DFT results

LaBa3 (space group #139); DFT-PBEsol; unit cell volume: 385.8 Å³; number of formula units Z: 2
ZrScCu2SrNaSe6 (space group #4); DFT-r2SCAN; unit cell volume: 538.6 Å³; number of formula units Z: 2
ordered BaMg0.75Zn0.25 (space group #123); AM05; unit cell volume: 301.7 Å³; number of atoms in the cell: 8
MgRbAs (space group #129); PET-OMat-S (machine-learned potential); unit cell volume: 177.7 Å³; number of formula units Z: 2
SnPb3Hg2S6 (space group #156); vdW-DF2; cell volume (12 atoms): 326.3 Å³
GeNb2MoS6 (space group #193); r²SCAN+rVV10; unit cell volume (Z = 2): 382.2 Å³; volume per atom: 19.11 Å³
Cu9Mn3Sm2P7 (space group #174); DFT-r2SCAN; cell volume V: 301.1 Å³; number of formula units Z: 1
GaPdCa (space group #189); DFT-r2SCAN; unit cell volume (9 atoms): 179.1 Å³
HfSiCSn (space group #160); AM05; cell volume (hexagonal axes, Z = 3): 219.5 Å³
TaNb5Te8 (space group Pm); DFT-r2SCAN; volume of the conventional unit cell: 369.5 Å³; number of formula units Z: 1; volume per atom: 26.39 Å³
Pb3CdSe3Te (space group #160); DFT (LDA); volume of the unit cell (hexagonal axes): 708.4 Å³; number of atoms in the cell: 24
Hg5Ra (space group #191); DFT-r2SCAN; unit cell volume: 178.9 Å³; number of atoms in the cell: 6
RhFeCaAs2 (space group #119); DFT-r2SCAN; volume of the unit cell: 180.4 Å³; number of atoms in the cell: 10
Hf2TiWCrN5 (space group #44); MACE-MPA-0 (machine-learned potential); volume of the unit cell: 207.8 Å³; number of formula units Z: 2; volume per atom: 10.39 Å³
CN (space group #58); DFT-HSE06; conventional cell volume: 48.51 Å³; number of atoms in the cell: 8
FeHfSb (space group #189); DFT-r2SCAN; unit cell volume (Z = 3): 163.4 Å³